DFT results

We ran hybrid DFT (HSE06) on Sc$_{4}$GeSe$_{2}$S (space group P2/m) and found that its volume of the conventional unit cell (8 atoms) is 158.3 Å³.